Simulation summary

When tetragonal MoO₂(100) on top of tetragonal CuAlS₂(103) is calculated with r2SCAN+rVV10 (remark: this method failed a lab check: work of separation), the work of separation is 1.59 J/m².
When hexagonal TaSi₂(101̄1) on top of orthorhombic Ni₂Si(001) is calculated with r2SCAN+rVV10, the work of separation is 3.48 J/m², the shortest distance across is 2.17 Å and the contact potential is -0.14 eV.
When F-43m CuI(110) on Fm-3m BaTe(100) is calculated with r2SCAN+rVV10, the work of separation is 0.345 J/m², the shortest distance across is 2.45 Å and the interface dipole is 0.909 eV.
We ran r2SCAN+rVV10 on Fm-3m Ir(111) on Pm-3n V3Ge(110), fit 2 and found that its work of separation is 6.04 J/m², its shortest distance across is 2.35 Å and its contact potential is 1.80 eV.
We ran r2SCAN+rVV10 on tetragonal AlInP₂(112) [zincblende (110)] on top of orthorhombic AlGaN₂(100) [wurtzite (11-20)] and found that its work of separation is 1.50 J/m², its shortest distance across is 1.81 Å and its interface dipole is 0.45 eV.
We ran r2SCAN+rVV10 on rhombohedral La₄Ti₃O₁₂(0001) on top of rhombohedral KPrTe₂(0001) and found that its work of separation is 0.77 J/m², its shortest distance across is 2.51 Å and its interface dipole is 1.73 eV.
We ran r2SCAN+rVV10 on rhombohedral RbDyO₂(101̄4) on top of cubic La₂Zr₂O₇(110) and found that its work of separation is 1.11 J/m², its shortest distance across is 2.01 Å and its interface dipole is -0.862 eV.
We ran r2SCAN+rVV10 on TiN(001) on HfSiO₄(101) (zircon type) (remark: this method failed a lab check: a work of adhesion's change between two substrates) and found that its work of separation is 1.26 J/m², its work of adhesion (at most twice the metal's surface energy) is 1.26 J/m² and its contact angle is 107 degrees.